Computed values

Crystal & Symmetry & Case & Functional & Result \\
\hline
monoclinic CaLaAuTe$_{3}$ & C2/m & - & r2SCAN+rVV10 & mean Bader charge (Ca) 1.49 e; mean Bader charge (La) 1.72 e; mean Bader charge (Au) -0.38 e; mean Bader charge (Te) -0.94 e \\
(100)-oriented monoclinic Mg$_{8}$In$_{3}$ surface & C2/m & t$_{film}$ = 4.8 Å & DFT-LDA & work function 3.8 eV \\